DFT results

Crystal	Space group	Functional	Remark	Total moment μ_tot [μB per formula unit]
kagome Fe3Sn2	-	HSE06+D3	-	8.2
orthorhombic LuAuBi	No. 62	DFT-r2SCAN	-	0.00
HfTaB4	Immm	DFT-r2SCAN	-	0.00
tetragonal PrNi2Ge2	No. 139	DFT-r2SCAN	4f moments left out	0.00
LiScAs	P63/mmc	DFT-r2SCAN	-	0.00
orthorhombic CaTi2O5	No. 62	DFT-r2SCAN	-	0.00
tetragonal YCoSi	No. 129	DFT-r2SCAN	-	0.00
YIn2CrS6	R3	DFT-r2SCAN	-	0.00